Computed values

Crystal	Symmetry	Method	Result
Al24Ge5TcO48	P2/m, monoclinic	r²SCAN	cell volume V 777.7 Å³; number of formula units Z 1; volume per atom 9.970 Å³
PbCl4	C2/c, monoclinic	LDA+SOC	cell volume V (Z = 4) 533.4 Å³